## RuHf16Zn15O48 (No. 1), (101) slab
r2SCAN results
remark: may be polar
surface energy: 1.5 J/m²

## Sc4GeAsTe2 (No. 10)
PBEsol results
energy of formation: -1.2 eV per atom

## TaTlS3 (No. 62)
r2SCAN+rVV10 results
bulk modulus: 40 GPa

## Cu2La2AsP (No. 12)
vdW-DF-cx results
density of states within about 0.4 eV of the Fermi level: 0.614 states/eV per atom

## Pt13Fe3 (No. 38)
r2SCAN + SOC results
magnetic anisotropy constant: 1.45 MJ/m³
magnetic anisotropy energy: 0.72 meV per magnetic atom
magnetic anisotropy field: 4.9 T
magnetic hardness parameter: 1.81
bound on the energy product: 111 kJ/m³
spin magnetisation: 0.75 T

## Hf5C4N (No. 166)
r2SCAN results
elastic constant C33: 506.9 GPa
elastic constant C44: 200.4 GPa
Poisson's ratio (Hill average): 0.184
longitudinal speed of sound in a polycrystal: 6.349 km/s
transverse speed of sound in a polycrystal: 3.951 km/s
elastic Debye temperature: 561.0 K

## half-Heusler PtTmSb, N-for-Sb substitution, at the chemical potential limit most favorable to the defect
r2SCAN with HSE06 band edges results
remark: further charges may be stable
formation energy with Fermi level at valence band top (charge -1): 4.79 eV
formation energy with Fermi level at valence band top (charge -2): 5.26 eV
formation energy with Fermi level at valence band top (charge -3): 6.33 eV

## AlPtLa (No. 62)
r2SCAN results
rms displacement at 298 K (Al, a): 0.095 Å
rms displacement at 298 K (Al, b): 0.099 Å
rms displacement at 298 K (Al, c): 0.095 Å

## Co5Zr4Mg (No. 123)
r2SCAN results
mean Bader charge (Mg): 1.54 e
mean Bader charge (Zr): 1.35 e
mean Bader charge (Co): -1.39 e

## Rb2AgCuF8 (Immm)
r2SCAN results
energy above hull: 33 meV/atom
cohesive energy: 3.30 eV/atom
density: 4.33 g/cm³

## NaAlP2S6 (Fdd2), (110) surface, ending in 2 S (out of 6 S) over 4 S (out of 6 S) and P, from the bulk band edges
HSE06 results
surface electron affinity: 3.6 eV

## D03-ordered AlFe3, uniaxially strained by -1.2% along [111]
PET-OMat-S (machine-learned potential) results
energy relative to the unstrained cell: 1.557 meV/atom
uniaxial stress, positive in tension: -3.625 GPa

## NbCo4Ga3 (R-3m)
r2SCAN + SOC results
orbital moments (spins along c, Nb): -0.003 μB

## Zn4MgSe4Te (No. 44), (001)-plane biaxial strain: -2.4%
r2SCAN results
volume: 24 Å³ per atom

## NiSrH3 (No. 194)
r2SCAN results
remark: the magnetic order is undecided
largest atomic moment: 0.24 μB
magnetisation: 0.00 T
size of the spin polarisation at Fermi level: 0.00 %
lead of parallel spins over the best other order: -2 meV per magnetic atom

## CsC2N5 (No. 15)
r2SCAN results
electron Frohlich coupling: 14.8
hole Frohlich coupling: 14.8
mean longitudinal polar phonon: 15 meV

## In2AuYb (No. 63)
r2SCAN results
energy of formation: -0.6 eV per atom

## NbInO4 (No. 12), (010) slab, outermost layer NbInO4, subsurface NbInO4
r2SCAN results
filled surface states above valence top: 0.47 eV
empty surface states below conduction bottom: 0.22 eV
tensile surface stress averaged over directions: 2.1 N/m

## Fe4Ac3SrO12 (No. 38)
HSE06 results
computed band gap: 0.0 eV

## ScTbRb2Te4 (No. 10), N-for-Te substitution, Wyckoff position 2m (0.24, 0, 0.7)
r2SCAN+rVV10 with HSE06 band edges results
remark: 4f levels left out
transition level above valence band (0/-1): 0.04 eV
transition level below conduction band (0/-1): 1.68 eV

## melilite-type V2CoK2O7, calculated at 300 K
r2SCAN+U results
median speed (heat carriers along the worst direction): 1.5 km/s

## PuZnRbTe3 (No. 63)
r2SCAN+rVV10 results
effective density of valence states at 300 K: 7.2e+18 per cm³
distance to the next valence band of its spin: 0.16 eV
distance to the valence top of the other spin: 0.67 eV

## Cs4Sb2IBrCl10 (No. 65)
HSEsol results
computed band gap: 0.4 eV

## C15 HfZn2 (Fd-3m)
r2SCAN results
states at Fermi level with spin-orbit coupling: 0.45 per eV per atom
cohesive energy with spin-orbit coupling: 3.27 eV/atom